Simulation summary

At the PET-OMat-S (machine-learned potential) level, Pt2Pd2GeSi3 (Pm, #6) shows a volume of the conventional unit cell of 124.9 Å³ and a number of formula units Z of 1.
At the r2SCAN+rVV10 level, HfSeTe (P3m1, #156) shows a cell volume V of 84.28 Å³, a number of atoms in the cell of 3 and a volume per atom of 28.09 Å³.
According to DFT (r2SCAN), Sc2TiGa9 (P4/mmm, #123) has a cell volume V of 196.8 Å³ and a number of atoms in the cell of 12.
According to r2SCAN+U, K2Fe2O(AsO4)2 (P-1, #2) has a unit cell volume (Z = 1) of 210.3 Å³.
At the DFT (PBE) level, YNiAs (P63/mmc, #194) shows a unit cell volume (6 atoms) of 110.4 Å³.
According to DFT (r2SCAN), CuPdS2 (Pmna, #53) has a conventional cell volume (8 atoms) of 146.8 Å³.
According to hybrid DFT (HSE06), SrLaCo2N2 (P-4m2, #115) (remark: doubtful: a missing or small moment may come from starting with too little spin, or none) has a unit cell volume (Z = 1) of 96.79 Å³ and a volume per atom of 16.13 Å³.
At the LAK level, P2O2S (P-3m1, #164) shows a cell volume (Z = 1) of 84.65 Å³.
According to DFT (r2SCAN), InHf4N3 (P63/mmc, #194) has a volume of the conventional unit cell (16 atoms) of 226.1 Å³.
According to DFT (r2SCAN), ZnAl2Zr7N11 (P31m, #157) has a cell volume V (Z = 3) of 771.8 Å³.
At the r2SCAN+U level, ludwigite-type Cu2CoO2(BO3) shows a volume of the unit cell (Z = 4) of 331.6 Å³.
At the DFT (LDA) level, MgIn2S4 (Imma, #74) shows a unit cell volume (28 atoms) of 597.5 Å³.
According to MACE-MPA-0 (machine-learned potential), NiAgCuAl (Pmmm, #47) has a unit-cell volume of 54.09 Å³, a number of formula units Z of 1 and a volume per atom of 13.52 Å³.
According to DFT (PBEsol), Ba3Pd2Cd2 (Immm) (remark: doubtful: it relaxed to a cell whose proportions differ from the given one's by over 8%) has a volume of the conventional unit cell of 430.2 Å³ and a number of atoms in the cell of 14.
According to DFT (PBEsol), Nb2V3Al (R-3m, #166) has a unit cell volume (hexagonal axes, Z = 3) of 267.7 Å³.
According to DFT (r2SCAN), Hf2Pt5NiSi8 (Pm, #6) has a volume of the conventional unit cell (Z = 1) of 252.6 Å³.